Calculated properties

Sr3Ga2P4 in C2/c / AMSET without the carriers' screening of phonons (r²SCAN's bands fitted to HSE06's, with spin-orbit coupling) / share of polar phonons in the pure crystal's scattering of holes at 600 K: 99 % / ratio of the best axis's peak power factor with holes at 600 K by AMSET to the worst axis's at that doping: 2.8 / peak power factor with holes at 600 K by AMSET along the best axis: 6.5 μW/(cm K²) / conductivity with 10¹⁹ holes per cm³ at 600 K by AMSET: 32 S/cm / mobility with 10¹⁹ holes per cm³ at 600 K by AMSET: 20 cm²/(V s)